Simulation summary

compound	space group	method	remark	total magnetic moment [μB per formula unit]
MnZnTe2	R3m	r2SCAN	not the ground state	5.00
TaNbRu6	Fm-3m	revTPSS	-	0.00
Ca2EuSbO6	R3	r2SCAN	the magnetic order is undecided	6.0
Zr3Te2S4	P3m1	r2SCAN	-	0.00
SrMnO3 (strontium manganite)	P6_3mc	r²SCAN+U	-	0.00
CoPd2Se2	Ibam	PBEsol	-	0.00
VTaO4	Cmc2_1	revTPSS	another spin order may be lower	2.00
Y4GeS3	I4/mmm	r²SCAN+rVV10	-	0.00
TiPdAu4	P2_1/m	r2SCAN	-	0.00
Cu2O2Cl	P2_1/m	r2SCAN	-	0.00
KBF4 (potassium tetrafluoroborate)	I-4	PBE	-	0.00
LiNiBr4	I-4	PBEsol	not the ground state	3.0
CuZn2AlSe4	I-42m	r²SCANh	-	0.00
Fe6TlGe	P4/mmm	WC	another spin order may be lower	13.75
Li2NpMo2O10	P-1	r2SCAN	-	1.00
In3AsP2	Cc	r²SCAN+rVV10	-	0.00
NaSb2Te2	R-3m	r²SCAN+rVV10	-	0.00
GaPbSb	I4mm	r²SCAN+rVV10	-	0.00
AuTiS2	P-6m2	PBE	-	0.00
Hf4InC2	Cmcm	r2SCAN	-	0.00
NiFeTi3Mo17S39	P1	r2SCAN	the magnetic order is undecided	4.55
C6H14Cr3N2O10	P-1	r²SCAN+U+rVV10	-	0.00
Na2VO2N	C2221	r²SCAN+rVV10	-	0.00
Mn2NBr	R-3m	r2SCAN	not the ground state	9.81